Calculated properties

DFT-r2SCAN predicts that Li$_4$CaMg$_2$Ge$_2$N$_6$ (P$\bar{1}$, triclinic) has a net magnetic moment per formula unit of 0.00 μB.
r2SCAN+D3 gives (HF)$_3$(NF$_3$) (P2$_1$, monoclinic) a net magnetic moment per formula unit of 0.00 μB.
DFT-r2SCAN gives LiCo$_4$O$_8$ (F$\bar{4}$3m, cubic) a net magnetic moment per formula unit of 3.00 μB.
DFT-r2SCAN predicts that MnAl$_3$ (P4$_2$/mnm, tetragonal) (remark: other calculations of this phase find no net moment) has a net magnetic moment per formula unit of 1.0 μB.